compound & space group & system & method & remark & result \\
\hline
Pd6CuAs & I4/mmm & - & r2SCAN & - & electric field gradient V_zz at Cu -3.31 ×10²¹ V/m²; η_Q(Cu) 0.00; Cu quadrupolar coupling constant C_Q (absolute value) 17.6 MHz; highest ν_NQR(Cu) 8.79 MHz; electric field gradient V_zz at As -2.28 ×10²¹ V/m²; η_Q(As) 0.00 \\
Cs3Er2PrTe6 & C2/m, monoclinic & - & HSE06 & 4f levels left out & theoretical E_g^dir 2.50 eV; bandgap calculated with spin–orbit coupling (SOC) 1.59 eV; theoretical lowest direct bandgap including spin-orbit interaction 2.37 eV \\
AgHgVO4 & C2 & - & r2SCAN & has imaginary modes; without LO-TO splitting & ω_max(Γ) 862 cm^-1 \\
zinc-blende InP & F-43m & Zn on In's site next to a vacancy of In & HSE06 & Zn_In–v_In(0) can rearrange into a lower defect; the host may rearrange around Zn_In–v_In(0); Zn_In–v_In can rearrange into a lower defect; v_In(0) can rearrange into a lower defect; the host may rearrange around v_In(0); v_In can rearrange into a lower defect & binding energy of the complex (energy cost of separating the pair) for Zn_In^{-1} + Vac_In^{0} + h⁺ → (Zn_In-Vac_In)^{0} 2.03 eV \\
RuNiCuAl3 & P4mm & - & r2SCAN & - & c-axis resistivity–mean free path product 14.02 10⁻¹⁶ Ω m² \\
Rb2AcSbTe4 & P2/m & - & r2SCAN+rVV10 & - & volume per atom 40.1 Å³ per atom \\
CuSc5Zn4 & P4/mmm, tetragonal & Cu_Sc^{0} (site 3 of 3), relative to the pure elements, supercell of 40 atoms & r2SCAN & - & energy of formation 1.17 eV \\
Y2Cu2Ge3 & Cmcm & - & r2SCAN & - & mean Bader basin volume V_Bader of Y 15.6 Å^3; mean Bader basin volume V_Bader of Cu 14.5 Å^3; mean Bader basin volume V_Bader of Ge 22.3 Å^3 \\